Computed values

| formula | symmetry | method | magnetization M [μB/atom] |
|---|---|---|---|
| PtB | P-3m1 | r²SCAN | 0.00 |
| IBrCl2 | C2/m | r2SCAN+D4 | 0.00 |
| LiTl2AlF6 | Fm-3m | r2SCAN+rVV10 | 0.00 |
| LaInOI2 | P4/nmm | rev-vdW-DF2 | 0.00 |
| Ba2CoO3 | P4/nmm | r2SCAN+U | 0.00 |
| Sc6RuOsAl | Immm | r²SCAN | 0.00 |
| Li2AgO2 | P-4m2 | r²SCAN | 0.00 |
| U2ZrB2N3 | Cmmm | r²SCAN | 0.00 |
| LiYZnBi2 | P3m1 | r²SCAN | 0.00 |
| Pa5Si3 | P63/mcm | r²SCAN | 0.31 |
| Cs2CaSiO4 | P21/m | r²SCAN | 0.00 |
| Cs2NaMoF6 | Fm-3m | PBEsol | 0.00 |
| Ag3IBr2Cl2 | C2/m | r2SCAN+D4 | 0.00 |
| Rb2MgCrF6 | P4/mmm | HSE06 | 0.00 |
| ScFeB2 | Pnma | r²SCAN | 0.27 |
| LiCa2ReH6 | Fm-3m | r²SCAN | 0.00 |
| Mg2Zr | P-3m1 | r²SCAN | 0.00 |
| LuYPd2 | Fm-3m | r²SCAN | 0.00 |
| Hf2Co2SbAs | I-42d | r²SCAN | 0.00 |
| Ge2MoCl7 | P3 | r2SCAN+D4 | 0.00 |
| Ba3RuMnO7 | I4mm | PBE+U | 0.53 |
| CaMgSi | F-43m | r²SCAN | 0.00 |
| K2CoI4 | P-421c | r²SCAN | 0.43 |
| LaNi2B2C | I4/mmm | r²SCAN | 0.00 |